Simulation summary

At the PET-OMat-S (machine-learned potential) level, CuPt-type CuGaS$_{2}$ shows a cell volume V (hexagonal axes) of 212.8 Å³ and a number of formula units Z of 3.
According to r2SCAN+rVV10, monoclinic Au$_{2}$Sc$_{2}$SnS$_{4}$ (Cm, No. 8) has a cell volume V (Z = 16) of 2978 Å³.
At the Stillinger-Weber (force field) level, monoclinic CdZn$_{4}$S$_{4}$Te (C2, No. 5) shows a cell volume V of 448.6 Å³ and a number of formula units Z of 2.
At the r2SCAN+rVV10 level, KP (P212121) shows a cell volume V (Z = 8) of 435.4 Å³.
At the BEEF-vdW level, monoclinic Pt$_{3}$Si shows a cell volume V (16 atoms) of 246.4 Å³.
At the r2SCAN+rVV10 level, tetragonal LiDy$_{4}$S$_{5}$ (I4/m, No. 87) shows a cell volume V (Z = 2) of 405.2 Å³.
According to DFT-PBEsol, monoclinic Ti$_{3}$WAl$_{4}$ (C2, No. 5) has a cell volume V of 248.8 Å³ and a number of formula units Z of 2.
At the DFT-r2SCAN level, Co2VSi (Fm-3m) shows a cell volume V of 178.6 Å³ and a number of formula units Z of 4.